Simulation summary

r2SCAN predicts that SrScCu2 (P4/mmm) has a plasma frequency ωp of 4.43 eV, an rms band velocity at the Fermi level of 4.13 ×10⁵ m/s, a λ × ρ0 of 10.9 ×10⁻¹⁶ Ω m², a min. plasma freq. of 3.76 eV, a maximum plasma energy ħω_p of 4.73 eV and a product of resistivity and electron mean free path along the most favourable axis of 9.64 ×10⁻¹⁶ Ω m².
r2SCAN predicts that monoclinic Sn3AuCa3 (#12) has a plasma frequency ωp of 2.59 eV, an rms band velocity at the Fermi level of 5.34 ×10⁵ m/s, a λ × ρ0 of 41.0 ×10⁻¹⁶ Ω m², a min. plasma freq. of 1.75 eV, a maximum plasma energy ħω_p of 3.55 eV and a product of resistivity and electron mean free path along the most favourable axis of 24.0 ×10⁻¹⁶ Ω m².
r2SCAN predicts that tetragonal AgPd6Ti (#123) has a plasma frequency ωp of 4.45 eV, an rms band velocity at the Fermi level of 3.66 ×10⁵ m/s, a λ × ρ0 of 10.6 ×10⁻¹⁶ Ω m², a min. plasma freq. of 3.76 eV, a maximum plasma energy ħω_p of 4.76 eV and a product of resistivity and electron mean free path along the most favourable axis of 9.70 ×10⁻¹⁶ Ω m².
r²SCAN+rVV10 predicts that orthorhombic ScYSb2 (#59) has a plasma frequency ωp of 2.33 eV, an rms band velocity at the Fermi level of 6.65 ×10⁵ m/s, a λ × ρ0 of 62.1 ×10⁻¹⁶ Ω m², a min. plasma freq. of 2.28 eV, a maximum plasma energy ħω_p of 2.42 eV and a product of resistivity and electron mean free path along the most favourable axis of 57.9 ×10⁻¹⁶ Ω m².
r2SCAN predicts that rhombohedral Zn7La6 (#166) has a plasma frequency ωp of 3.01 eV, an rms band velocity at the Fermi level of 3.08 ×10⁵ m/s, a λ × ρ0 of 18.3 ×10⁻¹⁶ Ω m², a min. plasma freq. of 2.88 eV, a maximum plasma energy ħω_p of 3.07 eV and a product of resistivity and electron mean free path along the most favourable axis of 18.3 ×10⁻¹⁶ Ω m².
r2SCAN gives orthorhombic Re3B (#63) a plasma frequency ωp of 5.06 eV, an rms band velocity at the Fermi level of 4.65 ×10⁵ m/s, a λ × ρ0 of 9.70 ×10⁻¹⁶ Ω m², a min. plasma freq. of 3.90 eV, a maximum plasma energy ħω_p of 5.85 eV and a product of resistivity and electron mean free path along the most favourable axis of 7.51 ×10⁻¹⁶ Ω m².
r2SCAN predicts that hexagonal SnAlBa (#194) has a plasma frequency ωp of 2.53 eV, an rms band velocity at the Fermi level of 3.75 ×10⁵ m/s, a λ × ρ0 of 29.7 ×10⁻¹⁶ Ω m², a min. plasma freq. of 2.25 eV, a maximum plasma energy ħω_p of 2.67 eV and a product of resistivity and electron mean free path along the most favourable axis of 26.3 ×10⁻¹⁶ Ω m².
r2SCAN predicts that Rh4Pt4Sn (I4/mmm) has a plasma frequency ωp of 5.51 eV, an rms band velocity at the Fermi level of 4.11 ×10⁵ m/s, a λ × ρ0 of 7.12 ×10⁻¹⁶ Ω m², a min. plasma freq. of 5.41 eV, a maximum plasma energy ħω_p of 5.70 eV and a product of resistivity and electron mean free path along the most favourable axis of 6.96 ×10⁻¹⁶ Ω m².
r²SCAN+rVV10 gives tetragonal La8SiSb5 (#82) a plasma frequency ωp of 1.96 eV, an rms band velocity at the Fermi level of 2.11 ×10⁵ m/s, a λ × ρ0 of 28.3 ×10⁻¹⁶ Ω m², a min. plasma freq. of 1.64 eV, a maximum plasma energy ħω_p of 2.10 eV and a product of resistivity and electron mean free path along the most favourable axis of 24.9 ×10⁻¹⁶ Ω m².
r²SCAN+rVV10 predicts that orthorhombic La4GeAsN (#63) has a plasma frequency ωp of 2.38 eV, an rms band velocity at the Fermi level of 3.30 ×10⁵ m/s, a λ × ρ0 of 31.7 ×10⁻¹⁶ Ω m², a min. plasma freq. of 1.47 eV, a maximum plasma energy ħω_p of 2.77 eV and a product of resistivity and electron mean free path along the most favourable axis of 24.8 ×10⁻¹⁶ Ω m².
r2SCAN predicts that orthorhombic Ru6Ti5As (#71) has a plasma frequency ωp of 2.60 eV, an rms band velocity at the Fermi level of 4.12 ×10⁵ m/s, a λ × ρ0 of 32.1 ×10⁻¹⁶ Ω m², a min. plasma freq. of 2.23 eV, a maximum plasma energy ħω_p of 3.10 eV and a product of resistivity and electron mean free path along the most favourable axis of 24.0 ×10⁻¹⁶ Ω m².
r2SCAN predicts that trigonal Pd2CaBaP2 (#164) has a plasma frequency ωp of 4.80 eV, an rms band velocity at the Fermi level of 5.64 ×10⁵ m/s, a λ × ρ0 of 15.5 ×10⁻¹⁶ Ω m², a min. plasma freq. of 1.33 eV, a maximum plasma energy ħω_p of 5.80 eV and a product of resistivity and electron mean free path along the most favourable axis of 11.5 ×10⁻¹⁶ Ω m².
r2SCAN gives Y2NiPdGa4 (Amm2) a plasma frequency ωp of 3.99 eV, an rms band velocity at the Fermi level of 5.28 ×10⁵ m/s, a λ × ρ0 of 17.1 ×10⁻¹⁶ Ω m², a min. plasma freq. of 3.31 eV, a maximum plasma energy ħω_p of 4.68 eV and a product of resistivity and electron mean free path along the most favourable axis of 12.3 ×10⁻¹⁶ Ω m².
r2SCAN gives monoclinic InZn2Cu (#11) a plasma frequency ωp of 7.61 eV, an rms band velocity at the Fermi level of 11.3 ×10⁵ m/s, a λ × ρ0 of 10.1 ×10⁻¹⁶ Ω m², a min. plasma freq. of 6.74 eV, a maximum plasma energy ħω_p of 8.71 eV and a product of resistivity and electron mean free path along the most favourable axis of 8.34 ×10⁻¹⁶ Ω m².
r2SCAN predicts that W2Mn2Fe2GaAl (P-4m2) has a plasma frequency ωp of 2.94 eV, an rms band velocity at the Fermi level of 3.93 ×10⁵ m/s, a λ × ρ0 of 23.1 ×10⁻¹⁶ Ω m², a min. plasma freq. of 1.57 eV, a maximum plasma energy ħω_p of 3.42 eV and a product of resistivity and electron mean free path along the most favourable axis of 17.3 ×10⁻¹⁶ Ω m².
r2SCAN gives SrMg2Cu2Ge2 (R-3m) a plasma frequency ωp of 3.68 eV, an rms band velocity at the Fermi level of 6.78 ×10⁵ m/s, a λ × ρ0 of 25.2 ×10⁻¹⁶ Ω m², a min. plasma freq. of 2.84 eV, a maximum plasma energy ħω_p of 4.04 eV and a product of resistivity and electron mean free path along the most favourable axis of 21.5 ×10⁻¹⁶ Ω m².
r2SCAN gives orthorhombic Au2LaSr (#38) a plasma frequency ωp of 3.99 eV, an rms band velocity at the Fermi level of 5.15 ×10⁵ m/s, a λ × ρ0 of 16.7 ×10⁻¹⁶ Ω m², a min. plasma freq. of 2.86 eV, a maximum plasma energy ħω_p of 4.85 eV and a product of resistivity and electron mean free path along the most favourable axis of 11.5 ×10⁻¹⁶ Ω m².
r2SCAN predicts that monoclinic Ba6O3NF2 (#12) has a plasma frequency ωp of 2.73 eV, an rms band velocity at the Fermi level of 5.66 ×10⁵ m/s, a λ × ρ0 of 38.1 ×10⁻¹⁶ Ω m², a min. plasma freq. of 2.56 eV, a maximum plasma energy ħω_p of 2.96 eV and a product of resistivity and electron mean free path along the most favourable axis of 32.9 ×10⁻¹⁶ Ω m².
r2SCAN gives Ba4ZnN (I41/a) a plasma frequency ωp of 0.74 eV, an rms band velocity at the Fermi level of 2.25 ×10⁵ m/s, a λ × ρ0 of 228 ×10⁻¹⁶ Ω m², a min. plasma freq. of 0.31 eV, a maximum plasma energy ħω_p of 0.87 eV and a product of resistivity and electron mean free path along the most favourable axis of 166 ×10⁻¹⁶ Ω m².
r2SCAN predicts that orthorhombic PtPd2Ti (#63) has a plasma frequency ωp of 2.69 eV, an rms band velocity at the Fermi level of 3.68 ×10⁵ m/s, a λ × ρ0 of 31.3 ×10⁻¹⁶ Ω m², a min. plasma freq. of 2.38 eV, a maximum plasma energy ħω_p of 3.01 eV and a product of resistivity and electron mean free path along the most favourable axis of 19.5 ×10⁻¹⁶ Ω m².
r2SCAN predicts that Ta4GaAlB2 (P-6m2) has a plasma frequency ωp of 3.78 eV, an rms band velocity at the Fermi level of 6.14 ×10⁵ m/s, a λ × ρ0 of 22.6 ×10⁻¹⁶ Ω m², a min. plasma freq. of 3.33 eV, a maximum plasma energy ħω_p of 3.98 eV and a product of resistivity and electron mean free path along the most favourable axis of 21.8 ×10⁻¹⁶ Ω m².
r2SCAN gives BaCaZn2Si2 (P-3m1) a plasma frequency ωp of 1.89 eV, an rms band velocity at the Fermi level of 3.97 ×10⁵ m/s, a λ × ρ0 of 62.6 ×10⁻¹⁶ Ω m², a min. plasma freq. of 1.00 eV, a maximum plasma energy ħω_p of 2.20 eV and a product of resistivity and electron mean free path along the most favourable axis of 47.8 ×10⁻¹⁶ Ω m².
r2SCAN gives hexagonal CuUGe (#187) a plasma frequency ωp of 2.18 eV, an rms band velocity at the Fermi level of 2.25 ×10⁵ m/s, a λ × ρ0 of 25.3 ×10⁻¹⁶ Ω m², a min. plasma freq. of 1.98 eV, a maximum plasma energy ħω_p of 2.27 eV and a product of resistivity and electron mean free path along the most favourable axis of 22.7 ×10⁻¹⁶ Ω m².
r²SCAN+rVV10 gives orthorhombic TeSeBr (#63) a plasma frequency ωp of 4.12 eV, an rms band velocity at the Fermi level of 8.93 ×10⁵ m/s, a λ × ρ0 of 28.2 ×10⁻¹⁶ Ω m², a min. plasma freq. of 0.61 eV, a maximum plasma energy ħω_p of 6.79 eV and a product of resistivity and electron mean free path along the most favourable axis of 10.5 ×10⁻¹⁶ Ω m².
r2SCAN predicts that SrMgAu11 (C2/m) has a plasma frequency ωp of 5.16 eV, an rms band velocity at the Fermi level of 9.17 ×10⁵ m/s, a λ × ρ0 of 17.7 ×10⁻¹⁶ Ω m², a min. plasma freq. of 4.68 eV, a maximum plasma energy ħω_p of 5.81 eV and a product of resistivity and electron mean free path along the most favourable axis of 14.6 ×10⁻¹⁶ Ω m².
r2SCAN predicts that cubic BiRh7 (#225) has a plasma frequency ωp of 5.57 eV, an rms band velocity at the Fermi level of 4.03 ×10⁵ m/s and a λ × ρ0 of 6.85 ×10⁻¹⁶ Ω m².
r2SCAN predicts that Hf4ZnC2Bi (P-6m2) has a plasma frequency ωp of 4.29 eV, an rms band velocity at the Fermi level of 5.15 ×10⁵ m/s, a λ × ρ0 of 15.8 ×10⁻¹⁶ Ω m², a min. plasma freq. of 2.13 eV, a maximum plasma energy ħω_p of 5.04 eV and a product of resistivity and electron mean free path along the most favourable axis of 12.1 ×10⁻¹⁶ Ω m².
r2SCAN predicts that MoAlP (I4mm) has a plasma frequency ωp of 1.81 eV, an rms band velocity at the Fermi level of 4.60 ×10⁵ m/s, a λ × ρ0 of 69.3 ×10⁻¹⁶ Ω m², a min. plasma freq. of 1.27 eV, a maximum plasma energy ħω_p of 2.03 eV and a product of resistivity and electron mean free path along the most favourable axis of 56.2 ×10⁻¹⁶ Ω m².
r2SCAN gives monoclinic Rh2Ni2Co3 (#12) a plasma frequency ωp of 5.46 eV, an rms band velocity at the Fermi level of 3.67 ×10⁵ m/s, a λ × ρ0 of 7.60 ×10⁻¹⁶ Ω m², a min. plasma freq. of 4.74 eV, a maximum plasma energy ħω_p of 6.36 eV and a product of resistivity and electron mean free path along the most favourable axis of 5.28 ×10⁻¹⁶ Ω m².
r2SCAN gives orthorhombic Mo2NbB4 (#71) a plasma frequency ωp of 5.86 eV, an rms band velocity at the Fermi level of 6.17 ×10⁵ m/s, a λ × ρ0 of 9.50 ×10⁻¹⁶ Ω m², a min. plasma freq. of 5.40 eV, a maximum plasma energy ħω_p of 6.10 eV and a product of resistivity and electron mean free path along the most favourable axis of 8.79 ×10⁻¹⁶ Ω m².
r2SCAN gives tetragonal GaCu2Sr5 (#140) a plasma frequency ωp of 2.00 eV, an rms band velocity at the Fermi level of 2.82 ×10⁵ m/s, a λ × ρ0 of 37.5 ×10⁻¹⁶ Ω m², a min. plasma freq. of 1.97 eV, a maximum plasma energy ħω_p of 2.06 eV and a product of resistivity and electron mean free path along the most favourable axis of 36.3 ×10⁻¹⁶ Ω m².
r2SCAN gives monoclinic Ga2Co4La2Ca (#12) a plasma frequency ωp of 2.61 eV, an rms band velocity at the Fermi level of 3.41 ×10⁵ m/s, a λ × ρ0 of 28.5 ×10⁻¹⁶ Ω m², a min. plasma freq. of 1.86 eV, a maximum plasma energy ħω_p of 3.34 eV and a product of resistivity and electron mean free path along the most favourable axis of 17.8 ×10⁻¹⁶ Ω m².